Calculated properties

* CsPbFe2Cl8 [P-1]: r2SCAN+U+rVV10 shortest Fe–Cl distance 2.22 Å, shortest Pb–Cl distance 2.87 Å, shortest Cs–Cl distance 3.46 Å
* AuSb<sub>2</sub>S<sub>2</sub> [P2<sub>1</sub>/m, No. 11], p-type transport: HSE06 + SOC Seebeck coefficient at 600 K and a carrier concentration of 1e+18 cm⁻³ 3 μV K⁻¹, Seebeck coefficient at 600 K and a carrier concentration of 1e+19 cm⁻³ 3 μV K⁻¹, Seebeck coefficient at 600 K and a carrier concentration of 1e+20 cm⁻³ 3 μV K⁻¹, Seebeck coefficient at 600 K and a carrier concentration of 1e+21 cm⁻³ 5 μV K⁻¹
* manganese chromium tungsten oxide Mn<sub>3</sub>Cr<sub>3</sub>W<sub>2</sub>O<sub>16</sub> [P1, No. 1]: r2SCAN+U absolute difference between majority- and minority-spin VBM energies 1.64 eV, opposite-spin conduction band edge above the CBM 0.77 eV
* AlN(000-1) contacted by ZrGa: r2SCAN with HSE06 band edges (remark: this method failed its lab check) φ<sub>Bn</sub> 2.73 eV, φ<sub>Bp</sub> 2.87 eV
* La<sub>3</sub>Fe<sub>2</sub>Sn<sub>4</sub> intermetallic [C2/m, No. 12]: r2SCAN ΔH<sub>f</sub> -0.54 eV/atom
* thallium cerium chromium selenide Tl<sub>3</sub>Ce<sub>2</sub>CrSe<sub>6</sub> [C2/m, No. 12]: r2SCAN+rVV10 m(Ce) 0.98 Bohr magnetons, m(Cr) 3.06 Bohr magnetons
* Hf<sub>3</sub>C<sub>2</sub>N [P-3m1, No. 164]: r2SCAN Hf 5d orbital occupancy per atom 2.6, occupied Hf 5d band centre relative to E<sub>F</sub> -4.29 eV, C 2p orbital occupancy per atom 3.4, occupied C 2p band centre relative to E<sub>F</sub> -3.58 eV, N 2p orbital occupancy per atom 4.2, occupied N 2p band centre relative to E<sub>F</sub> -5.03 eV
* BaPdPtGa intermetallic [R3m, No. 160]: r2SCAN calculated energy band gap 0.00 eV
* Fr<sub>3</sub>OI [P6<sub>3</sub>/mmc, No. 194]: r2SCAN+rVV10 shortest Fr–O distance 2.87 Å, shortest Fr–I distance 4.08 Å
* thallium copper neptunium sulfide Tl<sub>2</sub>Cu<sub>2</sub>NpS<sub>4</sub> [C2/m, No. 12], at 300 kelvin: r2SCAN frequency below which phonons contribute 50% of κ<sub>L</sub> 31 cm-1, frequency below which phonons contribute 90% of κ<sub>L</sub> 218 cm-1
* scheelite-type ScVO4 [I41/a], Si on V's site: HSE06 transition level ε(+/-) measured from the VBM 0.94 eV, transition level ε(+/-) measured down from the CBM 3.04 eV
* MgRh<sub>2</sub>Zn<sub>2</sub> intermetallic [C2/m, No. 12]: r2SCAN average net Bader charge per Mg atom 1.60 e, average net Bader charge per Rh atom -0.92 e, average net Bader charge per Zn atom 0.12 e
* W<sub>3</sub>Mo<sub>3</sub>Rh<sub>2</sub> intermetallic [P-4m2, No. 115]: r2SCAN+SOC mean atomic volume 15.3 Å³ per atom
* Mg<sub>2</sub>TeSe [I-42d, No. 122], manganese replacing magnesium (MnMg): r2SCAN+rVV10 with HSE06 band edges (remark: further charges may be stable) transition level ε(+/0) measured from the VBM 0.23 eV, transition level ε(+/0) measured down from the CBM 3.04 eV
* Im-3m Cr(110) on P-3m1 TiS<sub>2</sub>(0001): r2SCAN+rVV10 minimum interfacial distance 2.28 Å, dipole-induced potential shift at the interface -1.22 eV
* CdRbPO<sub>4</sub> [I-4, No. 82]: MACE-MPA-0+D3(BJ) (machine-learned potential) mean atomic volume 19.2 Å³ per atom
* lithium platinum oxide Li<sub>5</sub>PtO<sub>4</sub> [P-1, No. 2]: r2SCAN calculated smallest valence-to-conduction band separation at the same k-point 0.30 eV, calculated E<sub>gap</sub> with SO coupling 0.22 eV
* C13H15ClN2O6 [P21]: HSE06 calculated energy band gap 2.97 eV
* Ca<sub>2</sub>InAl intermetallic [Amm2, No. 38]: r2SCAN ε′(633 nm) -7.4, imaginary relative permittivity (2nk) at 633 nm 16
* SnBa<sub>2</sub>SbP [P2<sub>1</sub>/m, No. 11]: HSE06 + SOC smallest principal value of intrinsic σ/τ at room temperature 0.012 ×10¹⁸ per Ω m s, smallest principal value of intrinsic σ/τ at 600 K 0.23 ×10¹⁸ per Ω m s, smallest principal value of intrinsic σ/τ at 900 K 0.67 ×10¹⁸ per Ω m s
* La<sub>4</sub>AgIn intermetallic [P4/mmm, No. 123]: r2SCAN N(E<sub>F</sub>) 0.78 per eV per atom
* tantalum oxide Ta<sub>2</sub>O<sub>5</sub> [Cm, No. 8], sulfur replacing oxygen (SO), at (0.59, 0, 0.37), Wyckoff 2a: r2SCAN with HSE06 band edges (remark: further charges may be stable) ZPL position for hole capture by a center of charge +3 2.47 eV
* melt-quenched amorphous Si<sub>33.33</sub>O<sub>66.67</sub>, cadmium replacing silicon (CdSi), averaged over sites: HSE06 (remark: this method failed its lab check; a learned potential made the glass; HSE06 spreads holes too much in silica) transition level ε(0/-) measured from the VBM 3.49 eV, transition level ε(0/-) measured down from the CBM 4.01 eV, transition level ε(-/2-) measured from the VBM 3.94 eV, transition level ε(-/2-) measured down from the CBM 3.55 eV
* zirconium nickel silicide ZrNiSi [Imm2, No. 44], (1 0 0) facet, d<sub>slab</sub> = 5.9 Å: HSE06 (remark: doubtful: it includes the strain energy of another functional's geometry) surface energy 2.35 J m⁻²